[MACE-MPA-0 (machine-learned potential)] O₉Si₄Sn (No. 5): cell volume = 321.4 Å³, number of atoms in the cell = 28
[DFT (PBEsol)] CNbV (No. 160): cell volume (hexagonal axes, Z = 3) = 111.3 Å³, volume per atom = 12.36 Å³
[DFT (PBE)] CuLiMnS₂ (No. 10): cell volume (Z = 2) = 161.9 Å³
[DFT-LDA] S₄SiSn (No. 5): cell volume (24 atoms) = 600.9 Å³
[MACE-MPA-0 (machine-learned potential)] LaPdSn (P-6m2): cell volume = 76.37 Å³, number of atoms in the cell = 3, volume per atom = 25.46 Å³
[r2SCAN meta-GGA] CaLaRh₂Sn₄ (No. 2): cell volume (16 atoms) = 369.0 Å³
[r2SCAN meta-GGA] Cu2ZnSiTe2Se2 (C2): cell volume = 381.1 Å³, number of formula units Z = 2
[r2SCAN meta-GGA] Sr2CuO2F2 (I4/mmm): cell volume (14 atoms) = 200.5 Å³
[r2SCAN+rVV10] Bi₆In₁₂Mg (No. 166): cell volume (hexagonal axes) = 1622 Å³, number of atoms in the cell = 57
[r2SCAN meta-GGA] AlIrO₆Sn (No. 163): cell volume (Z = 2) = 188.5 Å³
[r2SCAN meta-GGA] TiPdCu2 (Pmmn): cell volume (8 atoms) = 107.2 Å³
[DFT (PBEsol)] Ir₄NiRu (No. 38): cell volume = 161.7 Å³, number of formula units Z = 2
[DFT (PBE)] Tb2FeHg8 (P4/mmm): cell volume (Z = 1) = 263.2 Å³
[HSE06 hybrid DFT] Ag₃Cd₂CuGe₂S₂Te₆ (No. 1): cell volume = 462.6 Å³, number of formula units Z = 1
[r2SCAN meta-GGA] Ag₆CdMg₅ (No. 12): cell volume = 434.4 Å³, number of formula units Z = 2
[PET-OMat-S (machine-learned potential)] Ge₄HfPd₆ (No. 187): cell volume (11 atoms) = 179.2 Å³